Simulation summary

Formula; Symmetry; Functional; Result
ScNi2Ga; Fm-3m; PBEsol; "unit cell volume 211.5 Å³; number of formula units Z 4; volume per atom 13.22 Å³"
Sr2CdBi2; Cmc21, No. 36; PBEsol; "unit cell volume 683.1 Å³; number of atoms in the cell 20"